First-principles data

According to Boltzmann equation in r2SCAN, with As's mass set to 209, NaCaAs (F-43m, cubic) (temperature: 300, mass of: As, mass: 209.0) has a wave-like tunneling fraction of the lattice thermal conductivity at 300 K from the Boltzmann transport equation in r2SCAN with the mass of one element altered of 3 %, a r2SCAN BTE 4ph share of heat-carrying phonon scattering at T = 300 K with mass substitution on one element of 6 % and a Λ50 at 300 K (phonon BTE, r2SCAN, mass of one element changed) of 32.1 nm. According to Boltzmann equation in r2SCAN, with Be's mass set to 24.3, BeRh2O4 (Pnma) (temperature: 300, grain: 20, mass of: Be, mass: 24.3) has a wave-like tunneling fraction of the lattice thermal conductivity at 300 K from the Boltzmann transport equation in r2SCAN with the mass of one element altered of 0.0 %, a r2SCAN BTE 4ph share of heat-carrying phonon scattering at T = 300 K with mass substitution on one element of 2 %, a Λ50 at 300 K (phonon BTE, r2SCAN, mass of one element changed) of 212.3 nm and a direction-averaged κL (20 nm grains, 300 K, r²SCAN phonon BTE, one element's mass changed) of 9.02 W/m·K.